Computed values

- Fe3Ge (space group Fm-3m): SevenNet-0 (machine-learned potential) conventional cell volume 189.2 Å³, number of formula units Z 4
- corundum-type Mg4Ta2O9 (space group P-3c1): r2SCAN meta-GGA conventional cell volume (Z = 2) 322.3 Å³
- CuBO2 (space group No. 82): r2SCAN meta-GGA unit cell volume 297.1 Å³, number of atoms in the cell 24
- SrHN (space group No. 63): r2SCAN meta-GGA unit-cell volume (Z = 4) 180.5 Å³
- Ba2STe (space group No. 166): PBEsol+D3 cell volume V (hexagonal axes) 431.3 Å³, number of atoms in the cell 12, volume per atom 35.94 Å³
- AuGa2AlSb4 (space group No. 12): vdW-DF-C09 unit cell volume 387.9 Å³, number of formula units Z 2
- Rb2Li2HgCdS4 (space group No. 115): r2SCAN+rVV10 unit cell volume 237.7 Å³, number of formula units Z 1
- PtCu (space group No. 59): MEAM (force field) (remark: doubtful: it relaxed to a cell whose proportions differ from the given one's by over 8%) cell volume V (Z = 2) 55.01 Å³, volume per atom 13.75 Å³
- Zn4N (space group Pm-3m): MS-PBEl unit cell volume (5 atoms) 71.50 Å³
- TaRu3N4 (space group No. 164): PET-OMat-S (machine-learned potential) unit cell volume 87.46 Å³, number of formula units Z 1
- Mn3Fe2F12 (space group No. 167): r2SCAN+U unit cell volume (hexagonal axes) 1956 Å³, number of atoms in the cell 102
- Y2Si2O7 (space group C2/c): r2SCAN+rVV10 volume of the unit cell (Z = 4) 529.3 Å³, volume per atom 12.03 Å³